Simulation summary

RbBa2AgHg2Se2S2F2 (150) in No. 12
functional: r2SCAN
surface energy: 0.3 J/m²

Ba3GeN in No. 12
functional: r2SCAN+rVV10
mean Bader basin volume (Ba): 31.5 Å³
mean Bader basin volume (Ge): 49.4 Å³
mean Bader basin volume (N): 20.8 Å³

SbSe2 in No. 12, nanosheet, number of layers: 1
functional: TASK
calculated band gap: 1.8 eV

Gd2Mn3Sb4S12 in P-1, 121Sb Mössbauer spectrum
functional: r2SCAN
mean isomer shift against InSb: -6.46 mm/s